Task: estimate the r²SCAN result for Ca2WN3 [P-1] (at 600 K).
Answer: phonon frequency below which 50% of the heat is carried for a grain size of 100 nm 65 cm^-1 and phonon frequency below which 90% of the heat is carried for a grain size of 100 nm 311 cm^-1

Q: What does r2SCAN+rVV10 give for Ag2ZnSnTeS3 [Cm] (at 300 K)?
A: The phonon frequency below which 50% of the heat is carried for a grain size of 100 nm is 53 cm^-1 and the phonon frequency below which 90% of the heat is carried for a grain size of 100 nm is 139 cm^-1.

Q: What does r2SCAN+U give for Ca3Mn2Si3O12 [I41/a] (at 600 K)?
A: The phonon frequency below which 50% of the heat is carried for a grain size of 100 nm is 91 cm^-1 and the phonon frequency below which 90% of the heat is carried for a grain size of 100 nm is 364 cm^-1.

Q: What does r²SCAN give for Ca12Be17O29 [F-43m] (for T = 300 K)?
A: The phonon frequency below which 50% of the heat is carried for a grain size of 100 nm is 79 cm^-1 and the phonon frequency below which 90% of the heat is carried for a grain size of 100 nm is 174 cm^-1.